{"compound": "NbMo4Co", "space_group": "F-43m", "method": "GAM", "remark": "not the ground state; doubtful", "unit cell volume (Z = 4) [Å³]": 395.7}
{"compound": "CoZr3Se6", "space_group": "R-3", "method": "r2SCAN", "unit cell volume (hexagonal axes) [Å³]": 673.8, "number of formula units Z": 3}
{"compound": "In2GaYN4", "space_group": "Pm", "method": "PBEsol", "unit cell volume [Å³]": 119.0, "number of formula units Z": 1}
{"compound": "TaVO5", "space_group": "Pmc21", "method": "PBEsol", "unit cell volume [Å³]": 216.1, "number of atoms in the cell": 14}
{"compound": "hexagonal iron monogermanide", "method": "HISS", "unit cell volume (6 atoms) [Å³]": 94.89}
{"compound": "Ti5WC2", "space_group": "Pm", "method": "PET-OMat-S (machine-learned potential)", "unit cell volume (8 atoms) [Å³]": 113.8}
{"compound": "Mo2WTe6", "space_group": "C2/m", "method": "rev-vdW-DF2", "unit cell volume (18 atoms) [Å³]": 472.2}
{"compound": "lanthanum iron oxide", "space_group": "R-3c", "method": "PBEsol", "unit cell volume (hexagonal axes) [Å³]": 334.5, "number of formula units Z": 6}
{"compound": "HfRuCoAl", "space_group": "F-43m", "method": "PBEsol", "unit cell volume (Z = 4) [Å³]": 225.6, "volume per atom [Å³]": 14.10}
{"compound": "Zn2Sc2S2Se3", "space_group": "P-3m1", "method": "rev-vdW-DF2", "unit cell volume [Å³]": 211.6, "number of atoms in the cell": 9, "volume per atom [Å³]": 23.52}
{"compound": "C4H12F4O2S2Sn2", "space_group": "P-1", "method": "LDA", "unit cell volume (26 atoms) [Å³]": 266.9}
{"compound": "CuGePS", "space_group": "Pmn21", "method": "r2SCAN", "unit cell volume [Å³]": 149.7, "number of atoms in the cell": 8}
{"compound": "InGa2PAs2", "space_group": "Imm2", "method": "r2SCAN", "unit cell volume (12 atoms) [Å³]": 283.7}
{"compound": "zinc-blende aluminium arsenide", "space_group": "F-43m", "method": "PET-OMat-S+D3(BJ) (machine-learned potential)", "unit cell volume (8 atoms) [Å³]": 182.3, "volume per atom [Å³]": 22.79}
{"compound": "GaSi2C4P", "space_group": "I-42m", "method": "r2SCAN", "unit cell volume [Å³]": 167.5, "number of formula units Z": 2}
{"compound": "diantimony trisulfide", "space_group": "Pnma", "method": "HSE06+D3", "unit cell volume [Å³]": 459.4, "number of atoms in the cell": 20}
{"compound": "MnNi5", "space_group": "Cmmm", "method": "MACE-MPA-0 (machine-learned potential)", "unit cell volume (Z = 2) [Å³]": 135.1}
{"compound": "AgSi2Sb2As", "space_group": "Cc", "method": "r2SCAN", "unit cell volume [Å³]": 630.1, "number of atoms in the cell": 24}
{"compound": "Ba2SrNi2O6", "space_group": "I4/mmm", "method": "PBE+U", "unit cell volume (22 atoms) [Å³]": 328.9, "volume per atom [Å³]": 14.95}
{"compound": "AlGaPbBr6", "space_group": "R3", "method": "MACE-MPA-0+D3(BJ) (machine-learned potential)", "unit cell volume (hexagonal axes, 27 atoms) [Å³]": 903.2}
{"compound": "BaPt2O3", "space_group": "Cmmm", "method": "r²SCAN+rVV10", "unit cell volume [Å³]": 194.6, "number of atoms in the cell": 12}
{"compound": "TaAu5", "space_group": "C2/m", "method": "r²SCAN+rVV10", "unit cell volume (Z = 2) [Å³]": 208.0, "volume per atom [Å³]": 17.34}
{"compound": "TmV2Fe10", "space_group": "Immm", "method": "PBE", "unit cell volume (26 atoms) [Å³]": 331.5}
{"compound": "CrB-type ScSi", "space_group": "Cmcm", "method": "PBEsol", "unit cell volume (Z = 4) [Å³]": 141.1}